DFT results

With r²SCAN, we obtain for a (111) slab of AuCu3-type PrSn3 a non-dissociative H2O adsorption energy with the r2SCAN functional of -0.71 eV.
Calculations on a (001) slab of Hf3InGaN2 [P2/m, No. 10] with r²SCAN yield a non-dissociative H2O adsorption energy with the r2SCAN functional of -0.36 eV.